DFT results

amorphous Sb51Ge17Se26Te6; r²SCAN+rVV10 (remark: a learned potential made the glass; this method failed its lab check; its conductivities tend to be low); Allen-Feldman thermal conductivity at 300 K: 0.171 W/(m K); thermal diffusivity at 300 K: 0.129 mm²/s
SrMg2Bi2(10-11)/CaBr2(100) stack, fit 3; r²SCAN+rVV10 with HSE06 band edges; valence offset (film less substrate): 4.44 eV; conduction offset (film less substrate): -0.884 eV
Sr2ScO3I (space group P4/nmm, No. 129); HSE; calculated layer band gap: 5.07 eV
Ta2GaC(0001) on top of BaTe(100); r²SCAN+rVV10; shortest distance across: 2.85 Å; interface dipole: 2.51 eV
Ba2PrInSe5 (space group Cmc21); r²SCAN+rVV10; elastic constant (C11): 87.2 GPa; elastic constant (C12): 24.5 GPa; elastic constant (C13): 31.8 GPa; elastic constant (C22): 50.3 GPa; elastic constant (C23): 27.9 GPa; elastic constant (C33): 56.0 GPa
GeAsTe3 (space group P2_1/m, No. 11); r²SCAN+rVV10 (remark: without LO-TO splitting); highest zone-center phonon: 204 cm-1
Cu2PtF6 (space group C2/c); r²SCAN+U+rVV10; states at Fermi level with spin-orbit coupling: 0.27 per eV per atom
Cs2AgYbBr6 (space group Fm-3m, No. 225); r²SCAN+rVV10; states at Fermi level with spin-orbit coupling: 0.30 per eV per atom